Computed values

Q: What does r2SCAN+rVV10 give for C20H30MnN16O4S2 (space group P-1)?
A: The unit cell volume is 728.5 Å³, the number of formula units Z is 1 and the volume per atom is 9.980 Å³.